Computed values

According to the Wannier-Mott model (on r2SCAN's masses and permittivity), LaScSe$_{3}$ (No. 62) (remark: by the Wannier-Mott model) has a theoretical binding energy of the exciton that the optical gap counts of 0.05 eV.